Computed values

## wurtzite AlN (P63mc, hexagonal), (10-10) surface plane
DFT-r2SCAN results
surface semilocal electron affinity: 1.31 eV
surface semilocal ionisation energy: 6.19 eV
expt.: AlN (P63mc): surface electron affinity = 1.9 eV, surface ionisation energy = 9.5 eV (air-exposed epitaxial film, unchanged after sputter and anneal, synchrotron ARUPS)

## ordered Hg0.2Cd0.8S (R3m, rhombohedral), (11-20) surface plane
r²SCAN+rVV10 results
surface semilocal electron affinity: 5.21 eV
surface semilocal ionisation energy: 6.11 eV

## GeTe2 (I-42d, tetragonal), (101) surface plane
r²SCAN+rVV10 results
surface semilocal electron affinity: 4.49 eV
surface semilocal ionisation energy: 4.89 eV